Calculated properties

With r2SCAN with HSE06 band edges, we obtain for a missing Rh atom (VRh) in Rh₂O₃ (Pbcn) (at the allowed chemical potentials that minimize its formation energy) a defect formation energy of the -3 charge state for E_F at the valence band edge of 6.51 eV.

Calculations on Si on Sb's site in Ba4Sb6O19 (I23) (in the growth that favours it most) with r2SCAN with HSE06 band edges (remark: further charges may be stable) yield a defect formation energy of the 0 charge state for E_F at the valence band edge of 2.88 eV and a defect formation energy of the -1 charge state for E_F at the valence band edge of 4.25 eV.